Crystal; Symmetry; Theory; Effective electron mass m_n* in the direction of lowest mass [m_e]; m*_e along the heaviest axis [m_e]; Electron effective mass for density of states calculations [m_e]; Vertical energy gap from the conduction band edge to the next band up [eV]; Minimum energy separation to the next conduction band for states near the CBM [eV]; Smallest principal effective mass of holes [m_e]
rhombohedral ClInS; R-3m; DFT (r2SCAN); 0.50; 0.81; 1.26; 0.66; 0.46; 1.03
orthorhombic AsGeP; Pmc2_1; DFT (r2SCAN); 0.39; 1.01; 2.55; 0.50; 0.00; 0.54
monoclinic Al2GeI8; C2/m; DFT (r2SCAN); 0.46; 1.27; 1.24; 0.27; 0.12; 1.75
CuSbSe2; P3m1; DFT (r2SCAN); 0.16; 1.56; 0.30; 0.82; 0.75; 0.36